Calculated properties

* cubic perovskite KMgCl3: PBEsol volume of the conventional unit cell (5 atoms) 120.5 Å³, volume per atom 24.10 Å³
* tetragonal VAsO5 (P4/nmm): vdW-DF2 volume of the conventional unit cell 190.6 Å³, number of atoms in the cell 14
* tetragonal ScPS4 (P4/nbm): r²SCAN+D4 unit cell volume 250.9 Å³, number of formula units Z 2
* orthorhombic Cs2HgCl4 (Pnma): revPBE+D3 cell volume 1049 Å³, number of formula units Z 4, volume per atom 37.48 Å³
* monoclinic Sc4ZnGa (P21/m): r²SCAN unit cell volume (Z = 2) 245.5 Å³
* orthorhombic ZrB (Cmcm): BEEF-vdW unit cell volume 108.1 Å³, number of atoms in the cell 8, volume per atom 13.51 Å³
* cubic CaNpAl4 (F-43m): r²SCAN unit cell volume (24 atoms) 499.7 Å³, volume per atom 20.82 Å³
* tetragonal La2Li3AlSn4 (P-4m2): PBEsol unit cell volume (10 atoms) 225.4 Å³, volume per atom 22.54 Å³
* GeZr2S3Se3 (P3m1): r²SCAN+rVV10 unit cell volume 208.3 Å³, number of formula units Z 1
* monoclinic Au2HgCl2Br2 (C2): PET-OMAD-S+D3(BJ) (machine-learned potential) conventional cell volume 347.6 Å³, number of atoms in the cell 14
* trigonal LaPbSbO6 (P312): r²SCAN cell volume (Z = 1) 134.2 Å³
* orthorhombic CaTm2S4 (Imma): r²SCAN conventional cell volume (Z = 4) 681.8 Å³
* tetragonal KAgO (I4/mmm): r²SCAN cell volume V 528.0 Å³, number of formula units Z 8, volume per atom 22.00 Å³
* tetragonal La2Cu7Al (P-4m2): r²SCAN unit cell volume (10 atoms) 173.8 Å³
* tetragonal LaMnSiN (P4/nmm): r²SCAN unit cell volume 129.6 Å³, number of atoms in the cell 8
* trigonal Sc3Pt2 (P-3m1): SevenNet-l3i5 (machine-learned potential) volume of the conventional unit cell 105.3 Å³, number of formula units Z 1, volume per atom 21.06 Å³
* trigonal Fe3Ge2Te6 (P-31c): r²SCAN unit-cell volume (Z = 2) 593.3 Å³
* monoclinic RbMnSbTe3 (P21/m): r²SCAN+rVV10 cell volume (12 atoms) 435.5 Å³
* cubic RbTaF6 (Fm-3m): PBEsol unit cell volume 835.7 Å³, number of formula units Z 4, volume per atom 26.11 Å³
* orthorhombic PuPd (Pnma): r²SCAN unit cell volume (Z = 4) 187.1 Å³
* orthorhombic PtSiS (Pca21): HSE06 conventional cell volume (Z = 4) 192.8 Å³
* monoclinic TaNbN2 (Pc): PBE volume of the conventional unit cell 87.52 Å³, number of formula units Z 2
* tetragonal InGaN2 (P-4m2): r²SCAN unit-cell volume 53.68 Å³, number of atoms in the cell 4
* cubic SrHfPb2O6 (F-43m): HSE06 unit cell volume (Z = 4) 575.0 Å³